First-principles data

* B2 CaCd: r2SCAN meta-GGA average QTAIM charge of Ca 1.31 e, average QTAIM charge of Cd -1.31 e
* Pd2HfGa (space group Pmmn): r2SCAN meta-GGA average QTAIM charge of Pd -0.86 e, average QTAIM charge of Hf 1.74 e, average QTAIM charge of Ga -0.01 e
* Ta4VGe3 (space group I4/mcm): r2SCAN meta-GGA average QTAIM charge of Ta 0.73 e, average QTAIM charge of V 0.75 e, average QTAIM charge of Ge -1.23 e
* Ti8CoCu3 (space group P4/mmm): r2SCAN meta-GGA average QTAIM charge of Ti 0.70 e, average QTAIM charge of Co -1.47 e, average QTAIM charge of Cu -1.18 e
* C4H14F4N2Si (space group P21/c): r2SCAN+rVV10 average QTAIM charge of N -1.31 e, average QTAIM charge of H 0.15 e, average QTAIM charge of Si 3.35 e, average QTAIM charge of C 0.15 e, average QTAIM charge of F -0.87 e
* ScInO3 (space group R-3): r2SCAN meta-GGA average QTAIM charge of Sc 2.10 e, average QTAIM charge of In 1.95 e, average QTAIM charge of O -1.35 e
* Tl4Pr3DyS8 (space group R-3m): r2SCAN+rVV10 average QTAIM charge of Tl 0.61 e, average QTAIM charge of Pr 1.95 e, average QTAIM charge of Dy 1.96 e, average QTAIM charge of S -1.28 e
* ZrTa14Nb (space group Cmmm): r2SCAN meta-GGA average QTAIM charge of Zr 0.94 e, average QTAIM charge of Ta -0.07 e, average QTAIM charge of Nb 0.08 e
* MgSeO3·2H2O (space group P21/c): r2SCAN meta-GGA average QTAIM charge of Mg 1.77 e, average QTAIM charge of H 0.63 e, average QTAIM charge of Se 2.07 e, average QTAIM charge of O -1.28 e
* Sc3IrCu2Al3 (space group P-62m): r2SCAN meta-GGA average QTAIM charge of Sc 1.55 e, average QTAIM charge of Ir -4.28 e, average QTAIM charge of Cu -2.10 e, average QTAIM charge of Al 1.28 e
* HfCr3Pt12 (space group P4/mmm): r2SCAN meta-GGA average QTAIM charge of Hf 2.00 e, average QTAIM charge of Cr 1.18 e, average QTAIM charge of Pt -0.46 e
* Rb3NbBr8 (space group P63mc): r2SCAN+rVV10 average QTAIM charge of Rb 0.86 e, average QTAIM charge of Nb 2.17 e, average QTAIM charge of Br -0.59 e